Simulation summary

DFT (r2SCAN) predicts that NiPt₃Si₄ (space group P2₁/m) has an isochoric heat capacity (50 K) of 47.2 J/(mol K), an isochoric heat capacity (100 K) of 103.2 J/(mol K), an isochoric heat capacity (200 K) of 159.2 J/(mol K), an isochoric heat capacity (298 K) of 179.2 J/(mol K), an isochoric heat capacity (600 K) of 194.4 J/(mol K) and an isochoric heat capacity (1000 K) of 197.6 J/(mol K).

DFT (r2SCAN) predicts that wurtzite beryllium selenide (BeSe) has an isochoric heat capacity (50 K) of 7.2 J/(mol K), an isochoric heat capacity (100 K) of 18.0 J/(mol K), an isochoric heat capacity (200 K) of 32.0 J/(mol K), an isochoric heat capacity (298 K) of 39.6 J/(mol K), an isochoric heat capacity (600 K) of 46.8 J/(mol K) and an isochoric heat capacity (1000 K) of 48.8 J/(mol K).